{"formula": "LaPdSi3", "sg": "P2/m, #10", "xc": "r2SCAN", "convex hull distance ΔE_hull [meV/atom]": 64, "cohesive energy Ec [eV per atom]": 5.07, "density of states at the Fermi level [per eV per atom]": 0.26, "bare Sommerfeld coefficient [mJ/(mol K²)]": 3.10, "D_calc [g/cm^3]": 5.65}